Calculated properties

TiPt2Ga (space group P63/mmc)
functional: HSEsol
unit-cell volume: 124.5 Å³
number of formula units Z: 2

BaYIn2 (space group P4/mmm)
functional: DFT-r2SCAN
unit-cell volume: 128.1 Å³
number of atoms in the cell: 4

Nb5Ga (space group Cmmm)
functional: OFR2
unit-cell volume (12 atoms): 205.5 Å³

Tl3VSe4 (space group I-43m)
functional: PET-MAD-S 1.6 (machine-learned potential)
unit-cell volume (16 atoms): 481.5 Å³

Mg3ZnGe2O8 (space group R-3m)
functional: rigid-ion Morse (force field)
unit-cell volume (hexagonal axes): 432.0 Å³
number of formula units Z: 3
volume per atom: 10.29 Å³

SrPb3 (space group Pm-3m)
functional: MACE-MPA-0 (machine-learned potential)
unit-cell volume: 128.5 Å³
number of formula units Z: 1
volume per atom: 32.11 Å³

Ir2Pt2Ni3Al7 (space group P4/mmm)
functional: MS-PBEl
unit-cell volume (Z = 1): 182.3 Å³
volume per atom: 13.02 Å³

Y2NICl2 (space group C2/m)
functional: r2SCAN+rVV10
unit-cell volume (24 atoms): 654.7 Å³

In2AlP2Sb (space group Imm2)
functional: DFT-r2SCAN
unit-cell volume (Z = 2): 321.0 Å³

yttrium arsenide (YAs) (space group P63/mmc)
functional: DFT-r2SCAN
unit-cell volume: 300.2 Å³
number of formula units Z: 6

Rb2NaAuO (space group P4/mmm)
functional: DFT-PBEsol
unit-cell volume: 139.8 Å³
number of formula units Z: 1

Nb2WMoCo8 (space group P3m1)
functional: BEEF-vdW
remark: doubtful: a missing or small moment may come from starting with too little spin, or none
unit-cell volume (12 atoms): 149.0 Å³